DFT results

Within r2SCAN+D3(BJ), Al₂HfN [Immm, #71] is found to have a unit cell volume (Z = 2) of 111.9 Å³ and a volume per atom of 13.98 Å³.
Within SevenNet-0 (machine-learned potential), sodium iridate [C2/m, #12] is found to have a unit cell volume of 283.0 Å³ and a number of atoms in the cell of 24.